Calculated properties

| Crystal | Symmetry | Method | Remark | Total spin moment [μB/formula unit] |
|---|---|---|---|---|
| NbMoCo4 intermetallic | No. 164 | PBEsol | doubtful | 0.49 |